First-principles data

* AgAl3As2Te2 [P-4m2], 600 K: r2SCAN+rVV10 phonon frequency below which 50% of the heat is carried for a grain size of 100 nm 74 cm⁻¹, phonon frequency below which 90% of the heat is carried for a grain size of 100 nm 313 cm⁻¹
* neodymium oxyhydride [P4/nmm], 300 K: r²SCAN phonon frequency below which 50% of the heat is carried for a grain size of 100 nm 78 cm⁻¹, phonon frequency below which 90% of the heat is carried for a grain size of 100 nm 153 cm⁻¹
* CrSnO4 [C2/m], 600 K: r2SCAN+U phonon frequency below which 50% of the heat is carried for a grain size of 100 nm 135 cm⁻¹, phonon frequency below which 90% of the heat is carried for a grain size of 100 nm 332 cm⁻¹
* CsLiHgS2 [Cmme], 300 K: r2SCAN+rVV10 phonon frequency below which 50% of the heat is carried for a grain size of 100 nm 39 cm⁻¹, phonon frequency below which 90% of the heat is carried for a grain size of 100 nm 127 cm⁻¹
* MoTeO6 [R-3], 600 K: r²SCAN phonon frequency below which 50% of the heat is carried for a grain size of 100 nm 106 cm⁻¹, phonon frequency below which 90% of the heat is carried for a grain size of 100 nm 222 cm⁻¹
* Dy2CuB8O16 [P21/c], 600 K: r²SCAN phonon frequency below which 50% of the heat is carried for a grain size of 100 nm 95 cm⁻¹, phonon frequency below which 90% of the heat is carried for a grain size of 100 nm 779 cm⁻¹
* SmMoO4F [P21/c], 300 K: r²SCAN phonon frequency below which 50% of the heat is carried for a grain size of 100 nm 53 cm⁻¹, phonon frequency below which 90% of the heat is carried for a grain size of 100 nm 362 cm⁻¹
* Zr2MoO6 [P-1], at 600 K: r2SCAN+U phonon frequency below which 50% of the heat is carried for a grain size of 100 nm 127 cm⁻¹, phonon frequency below which 90% of the heat is carried for a grain size of 100 nm 303 cm⁻¹
* Sr2CuO2I2 [I4/mmm], 300 K: r2SCAN+rVV10 phonon frequency below which 50% of the heat is carried for a grain size of 100 nm 62 cm⁻¹, phonon frequency below which 90% of the heat is carried for a grain size of 100 nm 225 cm⁻¹
* CaFe2(P2O7)2 [P-1], at 300 K: r2SCAN+U phonon frequency below which 50% of the heat is carried for a grain size of 100 nm 89 cm⁻¹, phonon frequency below which 90% of the heat is carried for a grain size of 100 nm 294 cm⁻¹
* Mg6Se5S [C2/m], at 300 K: r²SCAN phonon frequency below which 50% of the heat is carried for a grain size of 100 nm 81 cm⁻¹, phonon frequency below which 90% of the heat is carried for a grain size of 100 nm 165 cm⁻¹
* AlN [P42/mnm], at 300 K: r²SCAN phonon frequency below which 50% of the heat is carried for a grain size of 100 nm 255 cm⁻¹, phonon frequency below which 90% of the heat is carried for a grain size of 100 nm 434 cm⁻¹
* Ga2SeS2 [Imm2], 600 K: r²SCAN phonon frequency below which 50% of the heat is carried for a grain size of 100 nm 63 cm⁻¹, phonon frequency below which 90% of the heat is carried for a grain size of 100 nm 118 cm⁻¹